Simulation summary

[DFT-r2SCAN] orthorhombic RuSr2KO5 (space group Immm, no. 71), (010) slab, 6.1 Å film (remark: not the ground state): net magnetization = 0.3 μ_B/atom